Calculated properties

N12 predicts that Ti₄CN [I-4m2] has a density of states within about 0.2 eV of the Fermi level of 0.554 states/eV per atom. PBEsol gives Sn₂Ge₅Pb [R3m] a volume of 28.0 Å³/atom. HSE06 gives Er₇IrI₁₂ [R-3] (remark: 4f levels left out) a theoretical band gap of 0.91 eV. r²SCAN gives LaScSe₂ [R-3m] a shear modulus of 36.9 GPa, a Young's modulus of 95.7 GPa, a Poisson ratio of 0.30, a density of 5.88 g/cm³, a hydrostatic bulk modulus of 78.6 GPa and a universal anisotropy index of 2.9. r2SCAN+U shifted to the HSE06 gap gives NbV₂O₆ [P1] a refractive index at long wavelengths of 2.35, an electronic permittivity of 5.51, a refractive index at 589 nm of 2.54, a birefringence at long wavelengths of 0.197, a birefringence at 589 nm of 0.365 and an onset of direct absorption at 1 per μm of 2.44 eV. optPBE-vdW gives CaHfSe₃ [P-1] (remark: doubtful) a hole mass (harmonic mean over directions) of 0.365 m_e. r2SCAN+rVV10 gives a cubic GaN(100)/SiC(100) [F-43m] stack, coincidence cell 2 a shortest distance across of 1.83 Å. r2SCAN+rVV10 gives CsAg₂AuS₂ [C2/m] a field gradient Vzz (S) of 4.39 ×10²¹ V/m², a field gradient's asymmetry (S) of 0.83, a quadrupole coupling size (S) of 7.37 MHz and a highest NQR line (S) of 4.09 MHz. r²SCAN gives Mg2Ag7Al2 [Imm2] a theoretical band gap of 0.00 eV. PBEsol gives MgLaPtGe₂ [I-4m2] a lowest optical phonon at the zone centre (negative if imaginary) of 71.88 cm⁻¹. r2SCAN+rVV10 predicts that HgBiSb [P2₁/m] has an interband ε2 (0.5 eV) of 0.57, an interband ε2 (0.75 eV) of 1.8, an interband ε2 (1 eV) of 8.7, an interband ε2 (1.25 eV) of 11, an interband ε2 (1.5 eV) of 15 and an interband ε2 (2 eV) of 21. r²SCAN gives ZnF₂ [Pnma] a magnetic moment of 0.00 μB/atom.